Task: estimate the r2SCAN+U result for nickel molybdenum oxide (NiMoO4) (Cmcm) (evaluated at temperature T = 600 K).
Answer: ω at 50% κph accumulation 68 cm-1 and ω at 90% κph accumulation 212 cm-1